Q: What does r²SCAN+D3(BJ) give for AuCl2 (Cmce)?
A: The unit cell volume (12 atoms) is 296.7 Å³ and the volume per atom is 24.73 Å³.

Task: estimate the SCAN result for Nb2SiB (P63/mmc).
Answer: unit cell volume (8 atoms) 115.0 Å³

Task: estimate the PBEsol result for CuScTe₂ (R3̄m).
Answer: unit cell volume (hexagonal axes, 12 atoms) 278.1 Å³ and volume per atom 23.18 Å³

Task: estimate the PBE+D3(BJ) result for AlGa₃N₄ (Imm2).
Answer: unit cell volume 198.9 Å³ and number of formula units Z 2

Q: What does LDA give for TaSiC₂ (P6₃mc)?
A: The unit cell volume (8 atoms) is 95.51 Å³ and the volume per atom is 11.94 Å³.

Task: estimate the r²SCAN result for Sr₄ON₂ (C2/m).
Answer: unit cell volume 306.9 Å³ and number of formula units Z 2

Q: What does RPBE give for Rh₂AgCu₃ (Pm)?
A: The unit cell volume is 85.37 Å³ and the number of atoms in the cell is 6.

Task: estimate the PET-MAD-S 1.6 (machine-learned potential) result for ordered Y₃Ru₂Zn₀.₅Cd₀.₅ (P4/mmm).
Answer: unit cell volume (24 atoms) 506.3 Å³